Computed values

Rb₄Li₄Cu₂Ga₂Se₅S₃ in C2, monoclinic
functional: r²SCAN
cell volume V: 1878 Å³
number of formula units Z: 4

AuCu in Pm-3m
functional: HSE06
volume of the unit cell: 29.53 Å³
number of atoms in the cell: 2
volume per atom: 14.76 Å³

anti-CdI2-type Ti₂O
functional: mBEEF
unit cell volume: 36.49 Å³
number of atoms in the cell: 3
volume per atom: 12.16 Å³

inverse Heusler Mn₂CoSi
functional: r²SCAN
unit-cell volume: 179.2 Å³
number of atoms in the cell: 16

Ba2CrNbSO5 in I4mm
functional: HSE06
remark: not the ground state
unit cell volume (20 atoms): 293.9 Å³

Fe3SSe2 in P3m1
functional: PBE+D3(BJ)
volume of the unit cell: 205.7 Å³
number of atoms in the cell: 12

LaScWO₆ in P312, trigonal
functional: HSE06
unit cell volume (Z = 1): 125.0 Å³
volume per atom: 13.89 Å³

TiSbTe2 in R-3m
functional: r²SCAN+rVV10
cell volume (hexagonal axes, 24 atoms): 691.7 Å³

SrTaSO7 in Aea2
functional: r²SCAN
volume of the unit cell (80 atoms): 1109 Å³

CoAg₃C₆P₆ in P-31m, trigonal
functional: PET-OMat-S (machine-learned potential)
remark: doubtful: it relaxed to a cell whose proportions differ from the given one's by over 8%
unit cell volume (16 atoms): 367.8 Å³

MgTaRh₂ in I4/mmm, tetragonal
functional: PET-OMAD-S (machine-learned potential)
unit cell volume (Z = 2): 119.9 Å³
volume per atom: 14.99 Å³

Ca₈Ti₁₅GeO₄₀ in Cm, monoclinic
functional: r²SCANh
unit cell volume: 1627 Å³
number of atoms in the cell: 128
volume per atom: 12.71 Å³

In2AsSb in P-4m2
functional: PBEsol
unit cell volume (4 atoms): 125.2 Å³

CsNaSe in P4/nmm
functional: GAM
unit cell volume: 218.5 Å³
number of atoms in the cell: 6
volume per atom: 36.42 Å³

La₂AgAuIn₂Ga₄ in C2, monoclinic
functional: PBEsol
volume of the conventional unit cell (Z = 2): 431.8 Å³

TiHfCN in P4/mmm, tetragonal
functional: PBEsol
cell volume: 42.98 Å³
number of formula units Z: 1

cubic pyrochlore Sc₂Ge₂O₇
functional: r²SCAN
unit-cell volume (Z = 8): 887.0 Å³
volume per atom: 10.08 Å³

NbMoNi₆ in P-6m2, hexagonal
functional: LDA
volume of the unit cell: 91.05 Å³
number of atoms in the cell: 8

TiVGe₂ in Pmm2, orthorhombic
functional: PBE
unit cell volume: 62.17 Å³
number of atoms in the cell: 4

FeIr3 in P2/m
functional: PBEsol
conventional cell volume: 53.83 Å³
number of formula units Z: 1

Tl3Cd2I7 in Pbam
functional: PBEsol
volume of the unit cell (Z = 2): 883.9 Å³
volume per atom: 36.83 Å³

Na₂AlH₅ in P4/mmm, tetragonal
functional: SevenNet-0 (machine-learned potential)
volume of the conventional unit cell: 95.88 Å³
number of formula units Z: 1
volume per atom: 11.99 Å³

InGa₅PAs₅ in Cm, monoclinic
functional: PBE
unit cell volume (Z = 2): 579.4 Å³

AlGeTe in R-3m
functional: r²SCAN+rVV10
volume of the unit cell (hexagonal axes): 507.1 Å³
number of atoms in the cell: 18
volume per atom: 28.17 Å³

WMoO₅ in I4mm, tetragonal
functional: PET-MAD-S 1.6 (machine-learned potential)
volume of the conventional unit cell (14 atoms): 246.1 Å³

ZrSiSe4 in I41/a
functional: PBEsol
unit cell volume (24 atoms): 520.0 Å³

VCrB₂ in P2₁/m, monoclinic
functional: r²SCAN
unit cell volume (Z = 2): 68.64 Å³
volume per atom: 8.580 Å³

HgZnSeTe in Pmm2
functional: LDA
unit-cell volume: 108.6 Å³
number of formula units Z: 1

B20 CoSi
functional: r²SCAN
unit cell volume (Z = 4): 84.97 Å³
volume per atom: 10.62 Å³

beta-GeTe
functional: PET-OMat-S (machine-learned potential)
unit cell volume (Z = 4): 216.1 Å³
volume per atom: 27.01 Å³

CsRb₃Tl₂F₆ in C2/m, monoclinic
functional: r²SCAN
unit cell volume: 550.8 Å³
number of formula units Z: 2

TiSHBr in R3m, rhombohedral
functional: rVV10
cell volume V (hexagonal axes, 12 atoms): 193.7 Å³